With DFT-r2SCAN, we obtain for SrRu2C2 (Fddd) a perceptual lightness L* of 74, a CIELAB a* of 0.00, a CIELAB b* of 0.00 and a colour coordinate C* (CIELAB) of 0.00.
Calculations on Eu2(C2O4)(HPO3)2·4H2O (P-1, No. 2) with r2SCAN and HSE06 yield an ion-clamped dielectric constant of 2.55, an ionic dielectric constant of 3.95, a refractive index n of 1.60, a Δn of 0.088, a sub-gap reflectivity R of 0.053 and an electronic contribution to the polarizability of 26.4 Å³ per formula unit.
Calculations on an O_i center in Mg5ZnO6 (C2/m, No. 12) with DFT-HSE06 yield a donor level (+/0) above Ev of 0.23 eV, a donor level (+/0) below Ec of 5.27 eV, a transition level (0/2−) above Ev of 4.38 eV and a transition level (0/2−) below Ec of 1.12 eV.
With r2SCAN and r2SCAN+rVV10, we obtain for SrTeSe2 (Pm, No. 6) an ε(0) of 28.2.